Calculations on Nb10 O47 Sr22 (P1) with r2SCAN yield a hull distance of 57 meV/atom, a cohesive energy of the solid of 6.12 eV per atom and a D<sub>calc</sub> of 4.90 g/cm^3.
With r2SCAN, we obtain for Au3 Ba1 Ca1 (Cmcm) an electronic DOS at the Fermi energy of 0.41 per eV per atom.
With r2SCAN, we obtain for Zr6CO (P-31c) a distance between the nearest zirconium and carbon atoms of 2.28 Å and a distance between the nearest zirconium and oxygen atoms of 2.29 Å.
Calculations on Ba2 Mn1 Np1 S6 (C2/m) with r2SCAN yield a hull distance of 41 meV/atom, a cohesive energy of the solid of 4.73 eV per atom, a D<sub>calc</sub> of 5.13 g/cm^3 and a DFT+SOC formation energy of -1.804 eV per atom.
Calculations on Ag1 Ba1 Gd1 Se3 (Cmcm) with r2SCAN+rVV10 yield an electron effective mass along a of 0.50 m_e, an electron effective mass along b of 1.1 m_e and an effective electron mass in the c direction of 1.2 m_e.
With r2SCAN, we obtain for As4 Ca3 Ga2 (Pnnm) a bulk modulus divided by modulus of rigidity of 1.50, a speed of sound (longitudinal) of 4.74 km s⁻¹, a S-wave velocity V<sub>S</sub> of 2.82 km s⁻¹, an average sound velocity of 3.12 km s⁻¹, a T<sub>D</sub> of 322 K and a minimum lattice thermal conductivity κ<sub>min</sub> of 0.70 W/mK.
Calculations on Mn2 Pt4 Zn3 (C2/m) with r2SCAN yield a Mn 3d PDOS per atom integrated over occupied states of 5.5, a manganese 3d band centre (filled states only, Fermi level at zero) of -3.29 eV, a Pt 5d PDOS per atom integrated over occupied states of 9.2, a platinum 5d band centre (filled states only, Fermi level at zero) of -3.53 eV, a Zn 3d PDOS per atom integrated over occupied states of 10 and a zinc 3d band centre (filled states only, Fermi level at zero) of -7.52 eV.
With PBEsol, we obtain for Be2 Co3 Lu1 (P6/mmm) a modulus of rigidity of 65 GPa and a Young's modulus (Y) of 170 GPa.
Calculations on a N-for-Te substitution (N<sub>Te</sub>) in ordered ZnTe<sub>0.5</sub>Se<sub>0.5</sub> (R3m) (in the growth that favours it most) with r2SCAN+rVV10 with HSE06 band edges yield a ΔE<sub>f</sub>(q = 0) with the Fermi energy at the VBM of 2.13 eV and a ΔE<sub>f</sub>(q = -1) with the Fermi energy at the VBM of 2.20 eV.
With HSE06, we obtain for Cl1 K1 O2 Se1 (P2<sub>1</sub>/m) a calculated E<sub>gap</sub> of 3.0 eV.
With PBEsol, we obtain for an isolated sheet of Cl1 Sc1 Se1 an ionization potential (IP) of 6.0 eV.
Calculations on O6 Pb1 Ti1 W1 (P-31c) with r2SCAN yield a calculated smallest direct gap of 2.36 eV and a calculated electronic band gap E<sub>g</sub> with SOC included of 1.90 eV.
With r2SCAN, we obtain for Al1 Li2 Mn2 Ni1 O8 (C2/m) a modulus of rigidity of 83 GPa and a Young's modulus (Y) of 210 GPa.
With PBEsol, we obtain for As1 S3 Sc1 Se1 (P1) a transverse acoustic velocity v<sub>T</sub> in polycrystalline form of 2.131 km s⁻¹ and a θ<sub>D</sub> from the mean sound velocity of 245.3 K.
With r2SCAN with HSE06 band edges, we obtain for a Na-for-In substitution (Na<sub>In</sub>) in c-indium(III) oxide (site 24d at 0.28 0 0.25) (remark: further charges may be stable) a (0/-1) defect level above the top of the valence band of 1.39 eV, a (0/-1) defect level below the bottom of the conduction band of 1.20 eV, a (-1/-2) defect level above the top of the valence band of 1.58 eV and a (-1/-2) defect level below the bottom of the conduction band of 1.01 eV.
With r2SCAN, we obtain for C1 Sc3 Sn1 (Pm-3m) a modulus of rigidity of 88.4 GPa, a Young's modulus (Y) of 208 GPa, a Poisson ratio of 0.18, a D<sub>calc</sub> of 4.77 g/cm^3, an inverse volume compressibility of 108 GPa and a universal anisotropy index A^U of 0.02.
With HSE06, we obtain for Cd2PtO4 (Pbam) a calculated E<sub>gap</sub> of 2.0 eV.
With r2SCAN + spin-orbit coupling, we obtain for Cl2 Hg3 O2 (P2<sub>1</sub>/c) (remark: The undoped crystal's own electrons and holes change the coefficient by 10 μV/K or more up to 10¹⁹ per cm³ at 600 K and up to 10²⁰ at 900 K, and the second set's often at heavier doping and lower temperature too. Those values, of which some even have their sign reversed, hang on the gap, and on giving electrons and holes the same relaxation time. r2SCAN usually makes a gap too narrow. HSE06 gives these bands a gap of 1.29 eV) an undoped Seebeck coefficient along the third-best conducting direction at room temperature of -559 uV/K, an undoped Seebeck coefficient along the third-best conducting direction at 600 K of -295 uV/K and an undoped Seebeck coefficient along the third-best conducting direction at 900 K of -218 uV/K.
With r2SCAN with HSE06 band edges, we obtain for a vacancy on the Y sublattice (V<sub>Y</sub>) in YB<sub>3</sub>O<sub>6</sub> (yttrium metaborate) (Ibam) (remark: further charges may be stable) a (-2/-3) defect level above the top of the valence band of 2.83 eV and a (-2/-3) defect level below the bottom of the conduction band of 4.09 eV.
With r2SCAN+rVV10 and r2SCAN, we obtain for ordered Ga<sub>0.8</sub>Al<sub>0.2</sub>Sb (R3m) an α<sub>e</sub> of 0.024, a polaron binding energy for electrons of 0.73 meV, an electron effective mass including polaronic renormalisation of 0.043 m_e, a Fröhlich coupling constant α for holes of 0.064, a h⁺ polaron binding energy of 1.9 meV and a hole polaron effective mass of 0.31 m_e.
With r2SCAN, we obtain for Sr<sub>2</sub>GeO<sub>4</sub> (strontium orthogermanate) (Fddd) a highest phonon frequency ω<sub>max</sub> of 770 1/cm, a highest Γ-point LO phonon wavenumber of 770 1/cm, a first moment of the normalized phonon density of states of 319 1/cm, a Debye temp. (from avg. phonon frequency) of 612 K, a largest phonon DOS gap of 188 1/cm and a vibrational zero-point energy of 59.3 meV/atom.
Calculations on TiAlV2C4 (P-1) with r2SCAN yield a near-Fermi-level density of states (DOS, window half-width ≈ 0.4 eV) of 0.316 states/eV per atom.
With r2SCAN, we obtain for Tl3VSe4 (I-43m) a D<sub>calc</sub> of 6.79 g/cm^3, an energy relative to competing phases of -64 meV/atom and a cohesive energy of the solid of 3.29 eV per atom.
Calculations on Sb on Ge's site in Ba2GeTe2Se2 (P21/m) (in the growth that favours it most) with r2SCAN+rVV10 with HSE06 band edges yield a formation energy for E<sub>F</sub> in the middle of the band gap of 0.79 eV.
Calculations on CaAgAlF6 (P-31c) with r2SCAN yield a bulk modulus K of 73 GPa.
With r2SCAN+rVV10, we obtain for Ce1 Cs4 Se8 Y3 (R-3m) an E<sub>form</sub> of -2.0 eV per atom.
With r2SCAN, we obtain for Cr2 Ti1 V6 (C2/m) a Weiss constant θ of -262 K.
Calculations on In1 S8 Ti4 (R-3m) with r2SCAN yield a ρλ along the worst axis of 142 ×10⁻¹⁶ Ω m².
Calculations on C8H8O3S (P21/c) with r2SCAN+rVV10 yield an electron density-of-states effective mass of 8.7 m_e, a conduction band effective density of states N<sub>c</sub> at room temperature of 6.5e+20 cm⁻³, an energy offset of the second conduction band from the first of 0.00 eV, an effective mass of a hole (m*<sub>h</sub>) of 25 m_e, a valence band DOS mass of 10 m_e and an effective density of states at the valence band edge at room temperature of 8.4e+20 cm⁻³.
Calculations on C2 Hf4 Sn1 Te1 (P-6m2) with r2SCAN yield a modulus of rigidity of 98.9 GPa, a Young's modulus (Y) of 242 GPa, a Poisson ratio of 0.23, a D<sub>calc</sub> of 11.7 g/cm^3, an inverse volume compressibility of 147 GPa and a universal anisotropy index A^U of 0.02.
With HSE06, we obtain for C1 La1 Rh2 Si2 (I4/mmm) (on the lattice of LaRh2Si2N) a lowest optical-branch frequency at the BZ center (negative for an imaginary mode) of 105.3 1/cm.
In experiments on La2O2S (P-3m1), the linear thermal expansion coefficient is 3 10⁻⁶/K (hexagonal, single crystal, in the basal plane) and the linear thermal expansion coefficient is 6 10⁻⁶/K (hexagonal, single crystal, along c). Calculations on hexagonal lanthanum oxysulfide (P-3m1) with r2SCAN yield a thermal expansion coefficient along the a axis at room temperature of 9.1 ppm/K, an axial thermal expansivity (1/b)(db/dT) at room temperature of 9.1 ppm/K and a coefficient of thermal expansion (CTE) in the c direction at room temperature of 10.0 ppm/K.